Crystal; Symmetry; Theory; Result
In8Ga2Bi; C2/m, monoclinic; DFT (r2SCAN); "interband ε_2 at 3 eV 7.2; interband ε_2 at 5 eV 1.5"
CaPtSn; Pnma; DFT (r2SCAN); "interband ε_2 at 3 eV 12; interband ε_2 at 5 eV 6.3"
ScZr2Ru5B2; P4/mbm, tetragonal; DFT (r2SCAN); "interband ε_2 at 3 eV 22; interband ε_2 at 5 eV 15"
Ti3Ir2Zn; P4/mmm, tetragonal; DFT (r2SCAN); "interband ε_2 at 3 eV 15; interband ε_2 at 5 eV 13"
La2PtSi3; Fmmm, orthorhombic; DFT (r2SCAN); "interband ε_2 at 0.5 eV 24; interband ε_2 at 0.75 eV 22; interband ε_2 at 1 eV 15; interband ε_2 at 1.25 eV 15; interband ε_2 at 1.5 eV 16; interband ε_2 at 2 eV 19"
CaPd3Al5; Cmcm, orthorhombic; DFT (r2SCAN); "interband ε_2 at 0.5 eV 82; interband ε_2 at 0.75 eV 56; interband ε_2 at 1 eV 38; interband ε_2 at 1.25 eV 30; interband ε_2 at 1.5 eV 22; interband ε_2 at 2 eV 11"
Ca2Au4Zn3Sn; P-4m2; DFT (r2SCAN); "interband ε_2 at 0.5 eV 95; interband ε_2 at 0.75 eV 63; interband ε_2 at 1 eV 49; interband ε_2 at 1.25 eV 38; interband ε_2 at 1.5 eV 27; interband ε_2 at 2 eV 16"
Ba3Cu4As4; C2/m; DFT (r2SCAN); "interband ε_2 at 0.5 eV 3.6; interband ε_2 at 0.75 eV 8.3; interband ε_2 at 1 eV 7.8; interband ε_2 at 1.25 eV 11; interband ε_2 at 1.5 eV 10; interband ε_2 at 2 eV 14"
Pt7Bi; Fm-3m, cubic; DFT (r2SCAN); "interband ε_2 at 3 eV 18; interband ε_2 at 5 eV 6.7"
La2Rh4Sn3As; P-4m2, tetragonal; DFT (r2SCAN); "interband ε_2 at 0.5 eV 60; interband ε_2 at 0.75 eV 49; interband ε_2 at 1 eV 35; interband ε_2 at 1.25 eV 25; interband ε_2 at 1.5 eV 19; interband ε_2 at 2 eV 15"
BaCaGa4; Immm; DFT (r2SCAN); "interband ε_2 at 0.5 eV 28; interband ε_2 at 0.75 eV 21; interband ε_2 at 1 eV 19; interband ε_2 at 1.25 eV 19; interband ε_2 at 1.5 eV 20; interband ε_2 at 2 eV 9.8"
PdPt3Ga4; R3, rhombohedral; DFT (r2SCAN); "interband ε_2 at 0.5 eV 17; interband ε_2 at 0.75 eV 21; interband ε_2 at 1 eV 34; interband ε_2 at 1.25 eV 35; interband ε_2 at 1.5 eV 26; interband ε_2 at 2 eV 20"
La3Rh2; P-3m1; DFT (r2SCAN); "interband ε_2 at 3 eV 16; interband ε_2 at 5 eV 7.1"
La2MgCu4Ga3; P-4m2; DFT (r2SCAN); "interband ε_2 at 3 eV 8.0; interband ε_2 at 5 eV 7.7"
SrPdAgGe2; I-4m2; DFT (r2SCAN); "interband ε_2 at 0.5 eV 37; interband ε_2 at 0.75 eV 21; interband ε_2 at 1 eV 12; interband ε_2 at 1.25 eV 11; interband ε_2 at 1.5 eV 10; interband ε_2 at 2 eV 8.8"
NbNi8RhAl2; P4/mmm; DFT (r2SCAN); "interband ε_2 at 3 eV 16; interband ε_2 at 5 eV 7.7"
SrZn2Ga6; P4/mmm, tetragonal; DFT (r2SCAN); "interband ε_2 at 0.5 eV 120; interband ε_2 at 0.75 eV 54; interband ε_2 at 1 eV 38; interband ε_2 at 1.25 eV 29; interband ε_2 at 1.5 eV 23; interband ε_2 at 2 eV 32"
Ba4AuN; Cmcm, orthorhombic; DFT (r2SCAN); "interband ε_2 at 3 eV 4.6; interband ε_2 at 5 eV 4.3"
Sc2RuGa; P4/mmm, tetragonal; DFT (r2SCAN); "interband ε_2 at 3 eV 16; interband ε_2 at 5 eV 9.7"
Sr4Sn5Ge2; P2/m; DFT (r2SCAN); "interband ε_2 at 0.5 eV 54; interband ε_2 at 0.75 eV 42; interband ε_2 at 1 eV 29; interband ε_2 at 1.25 eV 27; interband ε_2 at 1.5 eV 19; interband ε_2 at 2 eV 15"
WRhPd; Cmcm, orthorhombic; DFT (r2SCAN); "interband ε_2 at 0.5 eV 50; interband ε_2 at 0.75 eV 47; interband ε_2 at 1 eV 41; interband ε_2 at 1.25 eV 35; interband ε_2 at 1.5 eV 32; interband ε_2 at 2 eV 32"
SrPt3Al5; Cmcm, orthorhombic; DFT (r2SCAN); "interband ε_2 at 0.5 eV 74; interband ε_2 at 0.75 eV 48; interband ε_2 at 1 eV 30; interband ε_2 at 1.25 eV 27; interband ε_2 at 1.5 eV 23; interband ε_2 at 2 eV 11"
ScZn11Si; C2/m; DFT (r2SCAN); "interband ε_2 at 0.5 eV 74; interband ε_2 at 0.75 eV 53; interband ε_2 at 1 eV 50; interband ε_2 at 1.25 eV 53; interband ε_2 at 1.5 eV 48; interband ε_2 at 2 eV 42"
Ta2WRh; P4/mmm, tetragonal; DFT (r2SCAN); "interband ε_2 at 3 eV 17; interband ε_2 at 5 eV 15"
MgGa2Al2; I4/mmm, tetragonal; DFT (r2SCAN); "interband ε_2 at 3 eV 27; interband ε_2 at 5 eV 3.6"
SrMgAuSn2; I-4m2; DFT (r2SCAN); "interband ε_2 at 0.5 eV 10; interband ε_2 at 0.75 eV 12; interband ε_2 at 1 eV 13; interband ε_2 at 1.25 eV 18; interband ε_2 at 1.5 eV 21; interband ε_2 at 2 eV 15"
Fe6AlSi; P4/mmm, tetragonal; DFT (r2SCAN); "interband ε_2 at 3 eV 14; interband ε_2 at 5 eV 6.3"
Ta3Te4Se2; C2/m, monoclinic; r2SCAN+rVV10; "interband ε_2 at 3 eV 7.6; interband ε_2 at 5 eV 9.9"
ScMgGa; P63/mmc, hexagonal; DFT (r2SCAN); "interband ε_2 at 0.5 eV 41; interband ε_2 at 0.75 eV 25; interband ε_2 at 1 eV 47; interband ε_2 at 1.25 eV 28; interband ε_2 at 1.5 eV 22; interband ε_2 at 2 eV 16"
SrCa3Zn8; R3m, rhombohedral; DFT (r2SCAN); "interband ε_2 at 3 eV 4.4; interband ε_2 at 5 eV 6.5"
La2AlGe2; C2/m, monoclinic; DFT (r2SCAN); "interband ε_2 at 3 eV 15; interband ε_2 at 5 eV 9.1"
ZrPtAl; P-62m, hexagonal; DFT (r2SCAN); "interband ε_2 at 0.5 eV 60; interband ε_2 at 0.75 eV 37; interband ε_2 at 1 eV 27; interband ε_2 at 1.25 eV 29; interband ε_2 at 1.5 eV 29; interband ε_2 at 2 eV 23"